At the r2SCAN level, Pt8ReO4(PO4)(SO4)6 (P2) shows a modulus of rigidity (G) of 14 GPa and an elastic modulus of 36 GPa.

At the r2SCAN level, Ti2Nb3O7(PO4)3 (P2/c, no. 13) shows a modulus of rigidity (G) of 72 GPa and an elastic modulus of 179 GPa.

According to r2SCAN+U, Ca2CrMoO6 (P21/c, no. 14) has a modulus of rigidity (G) of 91.9 GPa, an elastic modulus of 236 GPa, a Poisson's ratio of 0.28, a crystallographic density Dx of 4.76 g/cm³, a hydrostatic bulk modulus of 182 GPa and an elastic anisotropy index Aᵁ of 0.16.

According to r2SCAN+U, Ba3SrMo4O16 (P1) has a modulus of rigidity (G) of 28 GPa and an elastic modulus of 73 GPa.